Simulation summary

Q: What does r2SCAN+U give for CaHO$_{4}$SiV in C2/c?
A: The shear modulus is 66 GPa and the Young's modulus is 167 GPa.